Calculated properties

At the HSE06 + SOC level, electrons as charge carriers in Ca₂HfZrN₄ in No. 10 shows a Seebeck coefficient at 300 K and a carrier concentration of 1e+18 cm⁻³ of -468 μV/K, a Seebeck coefficient at 300 K and a carrier concentration of 1e+19 cm⁻³ of -274 μV/K, a Seebeck coefficient at 300 K and a carrier concentration of 1e+20 cm⁻³ of -109 μV/K and a Seebeck coefficient at 300 K and a carrier concentration of 1e+21 cm⁻³ of -27 μV/K.
According to r²SCAN, SrMgPtAg in No. 160 has a real part of the dielectric constant at a wavelength of 633 nm of -8.6 and an imaginary part of the dielectric constant at a wavelength of 633 nm of 9.8.
According to PET-MAD-S 1.6 (machine-learned potential), Na₂Li₄Ac₂BiSb₃ in No. 8 has a min. optical phonon freq. at Γ (imag. as negative) of 54.09 1/cm.
According to r2SCAN + SOC, holes in BaCaMgP2 in Cmc21 (remark: The undoped crystal's own electrons and holes change the coefficient by 10 μV/K or more up to 10¹⁸ per cm³ at 900 K, and the second set's often at heavier doping and lower temperature too. Those values hang on the gap, and on giving electrons and holes the same relaxation time. r2SCAN usually makes a gap too narrow. HSE06 gives these bands a gap of 1.38 eV) has a Seebeck coefficient at 900 K and a carrier concentration of 1e+18 cm⁻³ of 609 μV/K, a Seebeck coefficient at 900 K and a carrier concentration of 1e+19 cm⁻³ of 430 μV/K, a Seebeck coefficient at 900 K and a carrier concentration of 1e+20 cm⁻³ of 243 μV/K and a Seebeck coefficient at 900 K and a carrier concentration of 1e+21 cm⁻³ of 100 μV/K.
At the HSE level, TiWN₂ in No. 141 (remark: doubtful: it includes the strain energy of another functional's geometry) shows a formation energy from the elements of -0.8 eV per atom.
According to r²SCAN, the (103) surface of Ti2Ni in I4/mmm (no spin) has an E_vac − EF of 4.2 eV.
According to r²SCAN, Ba₂SrPbS₄ in No. 10 has a theoretical density of 4.821 g/cm³, a mean nearest-neighbour (NN) spacing of 3.079 Å, an a of 7.600 Å, a unit-cell edge length b of 4.399 Å, a c-axis lattice parameter of 7.624 Å and a β angle of the conventional unit cell of 109.5 °.
At the HSE level, interstitial H in 2H-MoTe2 in P63/mmc shows a spectral width of the emission at T = 300 K (h⁺ capture, initial q = 0) of 0.28 eV.